First-principles data

quartz (silica) (No. 154), oxygen divacancy (V_O–V_O)
functional: r2SCAN meta-GGA
remark: v_O–v_O(+4) may not be converged
binding energy Eb ((V_O-V_O)[+4] from V_O[+2] + V_O[+2], isolated defects minus complex): 0.56 eV